Simulation summary

compound & symmetry & theory & K0 [GPa] & experimental value \\
\hline
Co8TeO10 & I-4m2 & r²SCAN+U+rVV10 & 67 & - \\
Cs2CoS2F & P-3m1 & SOGGA11 & 26 & - \\
pyrite-type SiP2 & - & r²SCAN & 120 & SiP2 (phase not stated): bulk modulus 128.4 GPa (298 K) \\
Ba2SrCaO4 & P2/m & r²SCAN & 86 & - \\